orthorhombic PTa2Ti (space group Cmcm, #63)
functional: r²SCAN
stiffness matrix element C44: 111 GPa
stiffness matrix element C55: 123 GPa
stiffness matrix element C66: 64.2 GPa